Within r2SCAN+rVV10, YCo5(0001) on an InP(111)B substrate (remark: this method failed a lab check: work of separation) is found to have an interface separation energy of 3.23 J/m^2. Within r2SCAN+rVV10, Cr(110) on ZrSiO4(101) (zircon structure) (remark: this method failed a lab check: a work of adhesion's change between two substrates) is found to have a work of interfacial separation per unit area of 1.47 J/m^2, a min(W_sep, 2γ_metal) of 1.47 J/m^2 and a contact angle θ of 122 °. Within r2SCAN+rVV10, a Cd(0001)/WSi2(001) stack is found to have a work of interfacial separation per unit area of 1.56 J/m^2, a min(W_sep, 2γ_metal) of 0.92 J/m^2, a contact angle θ of 0 ° and a film–substrate separation of 2.53 Å. NaF(100) on a cubic ZnS(110) substrate was studied in r2SCAN+rVV10, where its interface separation energy equals 0.264 J/m^2, its smallest cross-interface atomic separation equals 2.12 Å and its interfacial dipole energy equals -1.80 eV. Within r2SCAN+rVV10, BaNb7O9(001) on an YGa2(10-11) substrate is found to have an interface separation energy of 1.40 J/m^2, a smallest cross-interface atomic separation of 2.15 Å and a Φ(BaNb7O9) − Φ(YGa2) of -1.02 eV. Mo(110) on a LiRhO2(0001) substrate was studied in r2SCAN+rVV10 (remark: this method failed a lab check: work of separation), where its interface separation energy equals 0.81 J/m^2. Within r2SCAN+rVV10, P6/mmm HfB2(10-11) on I41md TaP(103) is found to have an interface separation energy of 2.82 J/m^2, a smallest cross-interface atomic separation of 1.96 Å and a Φ(HfB2) − Φ(TaP) of -0.59 eV. Ta2N(11-2-1) on a Bi2Se3(0001) substrate was studied in r2SCAN+rVV10 (remark: this method failed a lab check: work of separation), where its interface separation energy equals 2.17 J/m^2. Within r2SCAN+rVV10, Rb2SnCl6(100) on a Bi12SiO20(100) substrate is found to have an interface separation energy of 0.33 J/m^2, a smallest cross-interface atomic separation of 2.81 Å and an interfacial dipole energy of -0.29 eV. YCuO2(11-20) on an InN(11-20) substrate, lattice match 2 was studied in r2SCAN+rVV10, where its interface separation energy equals 1.51 J/m^2, its smallest cross-interface atomic separation equals 2.13 Å and its interfacial dipole energy equals -1.51 eV. MgS(100) on a NaLuS2(10-14) substrate was studied in r2SCAN+rVV10, where its interface separation energy equals 0.34 J/m^2, its smallest cross-interface atomic separation equals 2.80 Å and its interfacial dipole energy equals -0.01 eV. Within r2SCAN+rVV10, Ta2AlC(0001) on a MgO(100) substrate (remark: this method failed a lab check: work of separation) is found to have an interface separation energy of 0.89 J/m^2. P42/mnm MoO2(100) on Fm-3m SrO(100) was studied in r2SCAN+rVV10 (remark: this method failed a lab check: work of separation), where its interface separation energy equals 0.537 J/m^2. Within r2SCAN+rVV10, Nb(100) on a monoclinic ZrO2(110) substrate, lattice match 3 (remark: this method failed a lab check: work of separation) is found to have an interface separation energy of 2.16 J/m^2. ZrSi2(010) on a HfB12(100) substrate was studied in r2SCAN+rVV10, where its interface separation energy equals 3.71 J/m^2, its smallest cross-interface atomic separation equals 2.08 Å and its Φ(ZrSi2) − Φ(HfB12) equals -0.539 eV. Within r2SCAN+rVV10, I41/amd TiO2(112) on Fd-3m MgIn2S4(100) is found to have an interface separation energy of 0.88 J/m^2, a smallest cross-interface atomic separation of 1.97 Å and an interfacial dipole energy of 0.00 eV.